First-principles data

r2SCAN+rVV10 with HSE06 band edges run on 3R-molybdenum ditelluride, niobium substitutional on molybdenum finished: transition level ε(-1/0) measured from the VBM = 0.08 eV, transition level ε(-1/0) measured down from the CBM = 1.17 eV
DFT-PBEsol run on Mg2Ni4AsP3 (Amm2), +3.6% shear strain between [100] and [001] finished: lowest Γ-point phonon frequency excluding acoustic modes (imaginary reported as negative) = 72.51 cm⁻¹
r2SCAN+rVV10 with HSE06 band edges run on Pm-3m RuAl(100) on C2/m Ga2O3(100) (remark: this method failed a lab check: a barrier's change between two metals on one substrate) finished: n-type Schottky barrier height = -0.123 eV, p-type Schottky barrier height = 4.29 eV
DFT (r2SCAN) run on Hf3AuN (Cmcm) finished: unscreened free-electron (Drude) plasma energy = 3.50 eV, smallest principal Drude plasma energy ħω_p = 2.79 eV, lowest plasmon frequency = 15.71 eV, percentage of solar radiation absorbed by an opaque slab = 48 %, VLT (10 nm film) = 24 %, width of the hyperbolic region = 0.00 eV
DFT (r2SCAN) run on SrCa2O3 (P-3m1) finished: ΔE_f = -3.11 eV atom⁻¹
rVV10 run on ulexite (NaCaB5O6(OH)6·5H2O) finished: bulk modulus = 44 GPa
DFT (r2SCAN) run on Tm5In3 (P63/mcm) finished: ΔE_f = -0.50 eV atom⁻¹
DFT (r2SCAN) run on TiNbCP (P-6m2) finished: theoretical E_gap = 0.00 eV
r2SCAN+rVV10 run on RbCuPuCl5 (C2/c) finished: E_hull = 75 meV atom⁻¹, cohesive energy = 3.85 eV atom⁻¹, D_calc = 4.02 g/cm³, formation energy with SOC = -1.931 eV atom⁻¹
DFT (r2SCAN) run on HoTm2YN4 (P2/m) (remark: 4f levels left out) finished: E_hull = 6 meV atom⁻¹, D_calc = 9.56 g/cm³
DFT (r2SCAN) run on Ca2CrN3 (P-1), neutral Cr vacancy, Cr-rich finished: defect formation enthalpy ΔH_f = 5.51 eV
DFT (r2SCAN) run on Ba3Ga2(HPO3)6 (R-3) finished: mean Bader atomic volume of barium = 24.1 Å^3, mean Bader atomic volume of gallium = 6.7 Å^3, mean Bader atomic volume of hydrogen = 10.2 Å^3, mean Bader atomic volume of phosphorus = 3.6 Å^3, mean Bader atomic volume of oxygen = 15.3 Å^3